Calculated properties

RbKZnPb [Amm2] was studied in DFT-r2SCAN, where its magnitude of CQ(K) equals 1.17 MHz, its highest K NQR frequency equals 0.609 MHz, its zinc electric field gradient (Vzz) equals -11.7 ×10²¹ V/m², its Zn quadrupolar asymmetry parameter ηQ equals 0.32, its magnitude of CQ(Zn) equals 34.5 MHz and its highest Zn NQR frequency equals 10.2 MHz.
Within r2SCAN+rVV10, C10H15Cl2CrO [P-1] is found to have a magnitude of CQ(O) of 3.55 MHz and a highest O NQR frequency of 1.06 MHz.
TiCrMn2 [P4/mmm, tetragonal] was studied in DFT-r2SCAN, where its magnitude of CQ(Cr) equals 5.99 MHz, its highest Cr NQR frequency equals 3.00 MHz, its manganese electric field gradient (Vzz) equals 0.26 ×10²¹ V/m², its Mn quadrupolar asymmetry parameter ηQ equals 0.00, its magnitude of CQ(Mn) equals 2.09 MHz and its highest Mn NQR frequency equals 0.628 MHz.
Within DFT-r2SCAN, LaZn2 [P6/mmm] is found to have a magnitude of CQ(Zn) of 23.3 MHz and a highest Zn NQR frequency of 6.99 MHz.
Within DFT-r2SCAN, Bi3AlMo2O12 [C2/c, monoclinic] is found to have a magnitude of CQ(Mo) of 3.41 MHz and a highest Mo NQR frequency of 1.01 MHz.
BaCo2(PO4)2 [P-3, trigonal] was studied in r2SCAN+U, where its magnitude of CQ(Co) equals 20.9 MHz, its highest Co NQR frequency equals 4.48 MHz, its phosphorus electric field gradient (Vzz) equals -0.70 ×10²¹ V/m² and its P quadrupolar asymmetry parameter ηQ equals 0.00.
Within r2SCAN+rVV10, K3Li3As2 [R-3m] is found to have a magnitude of CQ(As) of 18.1 MHz and a highest As NQR frequency of 9.04 MHz.
Fe2CoAl2B2 [Cmmm] was studied in DFT-r2SCAN, where its magnitude of CQ(B) equals 0.363 MHz and its highest B NQR frequency equals 0.189 MHz.
Within DFT-r2SCAN, Cu2CoGeSe4 [I-42m, tetragonal] is found to have a magnitude of CQ(Co) of 32.4 MHz, a highest Co NQR frequency of 6.94 MHz, a germanium electric field gradient (Vzz) of 0.77 ×10²¹ V/m², a Ge quadrupolar asymmetry parameter ηQ of 0.06, a magnitude of CQ(Ge) of 3.63 MHz and a highest Ge NQR frequency of 0.605 MHz.
Ag2CdGeTe2Se2 [Fmm2, orthorhombic] was studied in r2SCAN+rVV10, where its magnitude of CQ(Ge) equals 5.54 MHz, its highest Ge NQR frequency equals 0.917 MHz, its tellurium electric field gradient (Vzz) equals 47.9 ×10²¹ V/m², its Te quadrupolar asymmetry parameter ηQ equals 0.62, its selenium electric field gradient (Vzz) equals 28.4 ×10²¹ V/m² and its Se quadrupolar asymmetry parameter ηQ equals 0.18.
Within DFT-r2SCAN, TaNiRhCu [I-4m2] is found to have a magnitude of CQ(Ni) of 3.32 MHz, a highest Ni NQR frequency of 1.66 MHz, a rhodium electric field gradient (Vzz) of 0.63 ×10²¹ V/m², a Rh quadrupolar asymmetry parameter ηQ of 0.00, a copper electric field gradient (Vzz) of -3.35 ×10²¹ V/m² and a Cu quadrupolar asymmetry parameter ηQ of 0.00.
Within DFT-r2SCAN, hexagonal gadolinium oxysulfide is found to have a magnitude of CQ(O) of 0.871 MHz, a highest O NQR frequency of 0.261 MHz, a sulfur electric field gradient (Vzz) of 1.50 ×10²¹ V/m², a S quadrupolar asymmetry parameter ηQ of 0.01, a magnitude of CQ(S) of 2.52 MHz and a highest S NQR frequency of 1.26 MHz.
Within r2SCAN+rVV10, C8H8N6NiS2 [P21/c, monoclinic] is found to have a magnitude of CQ(S) of 35.4 MHz and a highest S NQR frequency of 17.8 MHz.
Sr3Ir4Ge4 [I-43m] was studied in DFT-r2SCAN, where its magnitude of CQ(Ge) equals 53.7 MHz and its highest Ge NQR frequency equals 8.95 MHz.
Within DFT-r2SCAN, ordered CuIn0.5Al1.5 [P-4m2, tetragonal] is found to have a magnitude of CQ(In) of 15.0 MHz and a highest In NQR frequency of 2.50 MHz.
Within r2SCAN+rVV10, C18H16BrNO4 [P21, monoclinic] is found to have a magnitude of CQ(Br) of 582 MHz and a highest Br NQR frequency of 291 MHz.